First-principles data

Crystal & Space group & Method & Average net Bader charge per Na atom [e] & Average net Bader charge per Ce atom [e] & Average net Bader charge per Pu atom [e] & Average net Bader charge per S atom [e] \\
\hline
Na3CePu3S8 & R-3m & r2SCAN+rVV10 & 0.86 & 1.93 & 1.83 & -1.25 \\